| Compound | Space group | Theory | Magnetization M [μB per atom] |
|---|---|---|---|
| Mn3Co | P4/mmm | r2SCAN | 1.2 |